Calculated properties

r2SCAN meta-GGA run on GeSi3 (space group R-3) finished: unit cell volume (hexagonal axes) = 455.0 Å³, number of formula units Z = 6